Computed values

Within r2SCAN shifted to the HSE06 gap + spin-orbit coupling, NaLi2AuO2 (Pnnm) is found to have a refractive index at long wavelengths of 2.09, an electronic permittivity of 4.36, a refractive index at 589 nm of 2.18, a birefringence at long wavelengths of 0.161, a birefringence at 589 nm of 0.237 and a Abbe number of 15.
Within r2SCAN+U shifted to the HSE06 gap, MgV3O4F4 (Pm) is found to have a refractive index at long wavelengths of 2.05, an electronic permittivity of 4.21, a refractive index at 589 nm of 2.23, a birefringence at long wavelengths of 0.258, a birefringence at 589 nm of 0.709 and an onset of direct absorption at 1 per μm of 1.83 eV.
A neutral Fe vacancy (8-fold site) in Fe3Co4Si (I4/mmm) (32-atom cell) was studied in r2SCAN+rVV10, where its density of states within about 0.4 eV of the Fermi level equals 0.303 states/eV per atom, its spin polarisation near the Fermi level equals 9.56 %, its net spin moment of the cell equals 56.1 μB and its largest spin moment on one atom equals 3.090 μB.
SrSc2Pd3 (P4/mmm) was studied in DFT-r2SCAN, where its reflectance (450 nm) equals 37 %, its reflectance (550 nm) equals 49 %, its reflectance (633 nm) equals 59 % and its reflectance (650 nm) equals 61 %.
CuLaCl4 (No. 141) was studied in r2SCAN+rVV10, where its hole mass (in the ab plane) equals 4.0 m_e and its hole mass (along c) equals 10 m_e.
Within DFT-r2SCAN, fergusonite lutetium niobate is found to have a highest polar longitudinal frequency of 842 cm-1.
Within DFT-r2SCAN, VScP (No. 129) is found to have a states at the Fermi level per eV per atom of its element (Sc 3d) of 0.60, a states at the Fermi level per eV per atom of its element (V 3d) of 0.73 and a states at the Fermi level per eV per atom of its element (P 3p) of 0.042.
GaInAg4B2S8 (No. 5) was studied in MACE-MPA-0 (machine-learned potential), where its lowest optical phonon at the zone centre (negative if imaginary) equals 41.18 cm⁻¹.
Within DFT-HSE06, GaAlSc6N2 (No. 225) is found to have a calculated band gap of 0.00 eV.
TiAl(101) on NbN(001) (rock salt structure) was studied in r2SCAN+rVV10 (remark: this method failed its lab check), where its work of separation equals 2.49 J/m², its work of adhesion (at most twice the metal's surface energy) equals 2.49 J/m² and its contact angle equals 77 degrees.
Within r2SCAN+U shifted to the HSE06 gap, Na6Fe2C4O16S (No. 70) is found to have a refractive index at long wavelengths of 1.60, an electronic permittivity of 2.56, a refractive index at 589 nm of 1.62, a birefringence at long wavelengths of 0.006, a birefringence at 589 nm of 0.007 and a Abbe number of 50. As measured, Na6Fe2C4O16S (Fd-3) has a refractive index of 1.55 (at 589 nm, only one index listed).
Within HSE06+D3, antimony oxybromide (No. 129) (+1.5% (001) biaxial strain) is found to have a mean electron mass of 0.35 m_e.